DFT results

We ran r2SCAN+rVV10 on Rb2PBr5 [I4mm] and found that its conventional cell volume (Z = 2) is 546.9 Å³.

When CoFe3MnNi3 [P-4m2, #115] is calculated with PET-OMat-S (machine-learned potential), the conventional cell volume is 89.50 Å³, the number of formula units Z is 1 and the volume per atom is 11.19 Å³.

When AsNi2 [Fm-3m, #225] is calculated with DFT (r2SCAN), the conventional cell volume is 159.3 Å³ and the number of atoms in the cell is 12.

We ran DFT (r2SCAN) on C4Hf2VW [R-3m, #166] and found that its conventional cell volume (hexagonal axes) is 262.9 Å³ and its number of atoms in the cell is 24.

When GdCo5 [P6/mmm] is calculated with DFT (PBE), the conventional cell volume (6 atoms) is 83.22 Å³ and the volume per atom is 13.87 Å³.

We ran DFT (r2SCAN) on EuHgPb [P63mc, #186] and found that its conventional cell volume (Z = 2) is 175.1 Å³.

We ran DFT (r2SCAN) on Hf6Zn7 [R-3m, #166] and found that its conventional cell volume (hexagonal axes, 39 atoms) is 671.0 Å³.

We ran DFT (LDA) on F [I4/mmm, #139] and found that its conventional cell volume (2 atoms) is 19.15 Å³.

We ran r2SCAN+rVV10 on Cl6CsLiTi [P312, #149] and found that its conventional cell volume is 268.5 Å³ and its number of formula units Z is 1.

When Al2BiSb [I-42d] is calculated with r2SCAN+rVV10, the conventional cell volume (Z = 4) is 487.4 Å³.

When Ir is calculated with PBEsol+SOC, the conventional cell volume (4 atoms) is 56.47 Å³.

We ran DFT (PBEsol) on K3LiNb4O12 [R3m, #160] and found that its conventional cell volume (hexagonal axes, 60 atoms) is 762.4 Å³.

We ran DFT (PBE) on Al6CuPt2 [I4/mmm, #139] and found that its conventional cell volume (18 atoms) is 307.5 Å³.

We ran r2SCAN+U on Ga2Ni2O5 [C2/m, #12] and found that its conventional cell volume (Z = 16) is 1428 Å³.

We ran hybrid DFT (HSE06) on InCu [P63/mmc] and found that its conventional cell volume (Z = 2) is 76.61 Å³.

When C6Hf2NbTi3 [C2/m, #12] is calculated with DFT (r2SCAN), the conventional cell volume (Z = 2) is 266.8 Å³.